First-principles data

1. K2TaAsO6 [No. 225]: MACE-MPA-0 (machine-learned potential) cell volume 474.3 Å³, number of atoms in the cell 40, volume per atom 11.86 Å³
2. lithium aluminum telluride [No. 166]: PET-OMat-S (machine-learned potential) cell volume (hexagonal axes) 297.3 Å³, number of formula units Z 3, volume per atom 24.78 Å³